CdZnGeS4 in Imma by DFT (r2SCAN) → hole mass (harmonic mean over directions) 1.106 m_e
Cd5ZnSe6 in R3 by DFT (LDA) → hole mass (harmonic mean over directions) 0.109 m_e
Al2SSe in P-6m2 by r2SCAN+D4 → hole mass (harmonic mean over directions) 0.626 m_e, shear modulus (Hill average) 18.84 GPa, Young's modulus (Hill average) 47.04 GPa, elastic constant C11 108.7 GPa, elastic constant C12 29.28 GPa, elastic constant C13 8.22 GPa
Al4PAs3 in Cm by DFT (LDA) → hole mass (harmonic mean over directions) 0.244 m_e